DFT results

| Formula | Space group | Theory | Result |
|---|---|---|---|
| Li2CuBr4 | C2/m | r2SCAN | energy above the hull (EAH) 22 meV atom⁻¹; cohesion energy 2.93 eV/atom; ρ_calc 4.07 g/cm^3 |
| Na2CuN4O12 | P2_1/c | r2SCAN+U | energy above the hull (EAH) 0.0 meV atom⁻¹; ρ_calc 2.47 g/cm^3 |